First-principles data

r2SCAN+rVV10 predicts that DyErGeCl2 (P3m1) has an energy offset between the first and second valence bands of 0.00 eV.

r2SCAN predicts that YMg4S5 (I4/mmm) has a real part of the dielectric function at 633 nm of 2.8 and an ε″(633 nm) of 0.72.

HSE06+BSE gives CsLiGeF6 (P312) (-1.5% biaxial strain in the (0001) plane) a ground-state direct-exciton binding energy of 2.937 eV, a lowest bright exciton energy of 6.518 eV and a RI at 589 nm (incl. excitons) of 1.480.

HSE06+SOC gives Zn2SnSiAs4 (I-42m) an intrinsic Seebeck coefficient at 600 K with DOS scattering of -445 uV/K and an intrinsic Seebeck coefficient at 900 K with DOS scattering of -350 uV/K.

r2SCAN gives Sc2MgRh2 (P4/mbm) a small-sphere absorption in water over the 400–700 nm range of 18 μm²/μm³ and a small-sphere absorption in water over the 700–1350 nm range of 6.3 μm²/μm³.

PBE0 gives the N–vacancy complex (NO–VGa) in beta-gallium oxide (C2/m) (remark: N_O–v_Ga can rearrange into a lower defect; v_Ga can rearrange into a lower defect) an association energy for (N_O-V_Ga)⁻³ formed from N_O⁰ + V_Ga⁻³ (isolated defects minus complex) of -0.16 eV.

r2SCAN predicts that half-Heusler LiGaSi (at a temperature of 600 K) has a phonon frequency at 50% of cumulative κ_lat (grain size 100 nm) of 89 cm^-1 and a phonon frequency at 90% of cumulative κ_lat (grain size 100 nm) of 165 cm^-1.

r2SCAN predicts that the hafnium silicate/largely disordered BeTa interface, with 2 interfacial O atoms per nm² (remark: a learned potential made the glass) has a Φm of the separated electrode of 4.158 eV and an unrelaxed work of adhesion of 2.594 J m-2.